| formula | symmetry | system | theory | energy to exchange two nearby atoms [eV] |
|---|---|---|---|---|
| Zn5TeSe4 | I-4m2 | Te and Zn on each other's sites, charge: 0 | DFT (r2SCAN) | 5.31 |
| AuSn | Cmcm | Au and Sn on each other's sites, charge: 0 | DFT (r2SCAN) | 0.70 |
| AuCu3-type UGe3 | - | Ge–U antisite pair, charge: 0 | DFT (r2SCAN) | 4.07 |
| Mg2AsN3 | Cmc21 | As and Mg on each other's sites, charge: 0 | DFT (r2SCAN) | 3.71 |
| Sr3LaCu2O8 | Amm2 | La–Sr antisite pair, charge: 0 | DFT (r2SCAN) | -0.07 |
| InWO4 | Cmmm | In–W antisite pair, charge: 0 | r²SCAN+U | 1.28 |
| AgCuAl2S4 | I-42m | Ag–Cu antisite pair, charge: 0 | DFT (r2SCAN) | 0.13 |
| Pr2Pd2In | P4/mbm | In–Pd antisite pair, charge: 0 | DFT (r2SCAN) | 1.45 |
| Mn2Ge | P6_3/mmc | Ge–Mn antisite pair, charge: 0 | DFT (r2SCAN) | 1.55 |
| calcium magnesium orthosilicate olivine | - | Ca–Mg antisite pair, charge: 0 | DFT (r2SCAN) | 0.96 |
| ordered Mg0.5Zn0.5Se | P-4m2 | Mg–Zn antisite pair, charge: 0 | r²SCAN+rVV10 | -0.06 |
| LaPd2Ga | Pnma | Ga and Pd on each other's sites, charge: 0 | DFT (r2SCAN) | 0.77 |